Computed values

According to r2SCAN, Eu2 H6 Ni1 in I4/mmm has a real part ε1 of the complex permittivity for 633 nm light of 2.3 and an imaginary part of the dielectric function at 633 nm of 1.4.
According to r2SCAN, Pd2Au in Immm has a real part ε1 of the complex permittivity for 633 nm light of -11 and an imaginary part of the dielectric function at 633 nm of 19.
At the r2SCAN level, LaMg2In2 in P4/nmm shows a real part ε1 of the complex permittivity for 633 nm light of -1.6 and an imaginary part of the dielectric function at 633 nm of 22.
At the r2SCAN level, Hf5ZrZn6 in Immm shows a real part ε1 of the complex permittivity for 633 nm light of 6.5 and an imaginary part of the dielectric function at 633 nm of 27.
According to r2SCAN, Cu6 Ti1 Zn5 in Cmmm has a real part ε1 of the complex permittivity for 633 nm light of -9.4 and an imaginary part of the dielectric function at 633 nm of 35.
According to r2SCAN, B7 Ho3 W1 in Cmcm has a real part ε1 of the complex permittivity for 633 nm light of 7.7 and an imaginary part of the dielectric function at 633 nm of 13.
According to r2SCAN, CaYAuGa in P4mm has a real part ε1 of the complex permittivity for 633 nm light of -7.9 and an imaginary part of the dielectric function at 633 nm of 14.
According to r2SCAN, Al1 Cu3 Ga4 Y2 in P-4m2 has a real part ε1 of the complex permittivity for 633 nm light of 1.1 and an imaginary part of the dielectric function at 633 nm of 17.
At the r2SCAN+rVV10 level, Bi1 Te1 U1 in P4/nmm shows a real part ε1 of the complex permittivity for 633 nm light of 5.5 and an imaginary part of the dielectric function at 633 nm of 5.3.
According to r2SCAN, In3 S3 Se1 in I-43m has a real part ε1 of the complex permittivity for 633 nm light of 6.5 and an imaginary part of the dielectric function at 633 nm of 0.71.
At the r2SCAN level, Hf2CuAl3 in Cm shows a real part ε1 of the complex permittivity for 633 nm light of 6.2 and an imaginary part of the dielectric function at 633 nm of 19.
According to r2SCAN, Y6Ag5Al in Cmmm has a real part ε1 of the complex permittivity for 633 nm light of -2.9 and an imaginary part of the dielectric function at 633 nm of 10.
According to r2SCAN, Au2 Pd3 Zn2 in R-3m has a real part ε1 of the complex permittivity for 633 nm light of -6.7 and an imaginary part of the dielectric function at 633 nm of 18.
According to r2SCAN, Al1 Ca1 Cu1 Ge2 in I-4m2 has a real part ε1 of the complex permittivity for 633 nm light of 7.1 and an imaginary part of the dielectric function at 633 nm of 22.
According to r2SCAN, Bi1 Mg2 Pd5 in I4/mmm has a real part ε1 of the complex permittivity for 633 nm light of -8.3 and an imaginary part of the dielectric function at 633 nm of 21.
According to r2SCAN, Zr3Co3Zn in Cmcm has a real part ε1 of the complex permittivity for 633 nm light of -0.50 and an imaginary part of the dielectric function at 633 nm of 27.
At the r2SCAN+rVV10 level, Ca2 Ga1 Pd1 in R3m shows a real part ε1 of the complex permittivity for 633 nm light of -7.9 and an imaginary part of the dielectric function at 633 nm of 5.7.
At the r2SCAN level, Pd6Cu5Ga in Cmmm shows a real part ε1 of the complex permittivity for 633 nm light of -9.8 and an imaginary part of the dielectric function at 633 nm of 20.
According to r2SCAN, Cu1 Pd2 Sn1 in P4/mmm has a real part ε1 of the complex permittivity for 633 nm light of -6.6 and an imaginary part of the dielectric function at 633 nm of 18.
At the r2SCAN level, Ga3 In1 Sn3 in R-3 shows a real part ε1 of the complex permittivity for 633 nm light of -38 and an imaginary part of the dielectric function at 633 nm of 31.
According to r2SCAN, Au1 Cu3 Zn2 in C2/c has a real part ε1 of the complex permittivity for 633 nm light of -13 and an imaginary part of the dielectric function at 633 nm of 6.5.
At the r2SCAN+rVV10 level, Ac2 I2 S1 in R-3m shows a real part ε1 of the complex permittivity for 633 nm light of 4.4 and an imaginary part of the dielectric function at 633 nm of 3.0.
According to r2SCAN, Ga1 In4 Ir1 La1 in P4/mmm has a real part ε1 of the complex permittivity for 633 nm light of -4.7 and an imaginary part of the dielectric function at 633 nm of 24.
At the r2SCAN level, Ba2Pd2Cu in Immm shows a real part ε1 of the complex permittivity for 633 nm light of -0.20 and an imaginary part of the dielectric function at 633 nm of 11.
At the r2SCAN level, BaZr2N3 in Immm shows a real part ε1 of the complex permittivity for 633 nm light of 3.0 and an imaginary part of the dielectric function at 633 nm of 4.5.
At the r2SCAN level, Co3 Fe5 in Cmmm shows a real part ε1 of the complex permittivity for 633 nm light of -0.82 and an imaginary part of the dielectric function at 633 nm of 19.
At the r2SCAN+rVV10 level, Bi2 La1 Mg2 in Cmcm shows a real part ε1 of the complex permittivity for 633 nm light of 6.5 and an imaginary part of the dielectric function at 633 nm of 24.
According to r2SCAN, ZrPdZn2 in Pmmn has a real part ε1 of the complex permittivity for 633 nm light of 4.9 and an imaginary part of the dielectric function at 633 nm of 22.
According to r2SCAN, Al1 Co1 Mn2 in F-43m has a real part ε1 of the complex permittivity for 633 nm light of 10 and an imaginary part of the dielectric function at 633 nm of 27.
At the r2SCAN level, B3 C1 Sc2 in Pmm2 shows a real part ε1 of the complex permittivity for 633 nm light of 6.1 and an imaginary part of the dielectric function at 633 nm of 10.
At the r2SCAN level, Ag1 Ir1 Zn2 in P4/mmm shows a real part ε1 of the complex permittivity for 633 nm light of -2.2 and an imaginary part of the dielectric function at 633 nm of 11.
According to r2SCAN, Co3 Y1 Zr2 in P4/mmm has a real part ε1 of the complex permittivity for 633 nm light of 11 and an imaginary part of the dielectric function at 633 nm of 17.